First-principles data

## Y3Co4B4N3 in I4/mmm
r2SCAN results
Y 4d contribution to N(EF) in states per eV per Y atom: 0.14
Co 3d contribution to N(EF) in states per eV per Co atom: 0.59
B 2p contribution to N(EF) in states per eV per B atom: 0.040
N 2p contribution to N(EF) in states per eV per N atom: 0.021

## ScTi6Ge4 in R-3m
r2SCAN results
Sc 3d contribution to N(EF) in states per eV per Sc atom: 0.64
Ti 3d contribution to N(EF) in states per eV per Ti atom: 1.05
Ge 4s contribution to N(EF) in states per eV per Ge atom: 0.008
Ge 4p contribution to N(EF) in states per eV per Ge atom: 0.14

## Ba3Sr2Ca2 in C2/m
r2SCAN results
Ba 5d contribution to N(EF) in states per eV per Ba atom: 0.36
Sr 4d contribution to N(EF) in states per eV per Sr atom: 0.24
Ca 3d contribution to N(EF) in states per eV per Ca atom: 0.16

## Y4GeS3 in R-3m
r2SCAN results
Y 4d contribution to N(EF) in states per eV per Y atom: 0.42
Ge 4s contribution to N(EF) in states per eV per Ge atom: 0.002
Ge 4p contribution to N(EF) in states per eV per Ge atom: 0.12
S 3p contribution to N(EF) in states per eV per S atom: 0.052